[r2SCAN meta-GGA] tetragonal NbBaO2N (P4mm): computed direct band gap deformation potential ∂Eg,dir/∂ln V = 13.1 eV, B = 76.8 GPa
[r2SCAN meta-GGA] monoclinic BiAlP2O8 (C2/m): computed direct band gap deformation potential ∂Eg,dir/∂ln V = -6.60 eV, B = 101 GPa
[r²SCAN+U+rVV10] rhombohedral Mn3GeCl8 (R-3m): computed direct band gap deformation potential ∂Eg,dir/∂ln V = 2.08 eV, volume dependence of the magnetic moment, ∂ln m/∂ln V = 0.01, B = 20.5 GPa
[r²SCAN+rVV10] C30H24N4 (P-1): computed direct band gap deformation potential ∂Eg,dir/∂ln V = 1.14 eV, B = 10.5 GPa